We ran r²SCAN on N2OTi12 in P312 and found that its conventional cell volume (15 atoms) is 217.2 Å³ and its volume per atom is 14.48 Å³.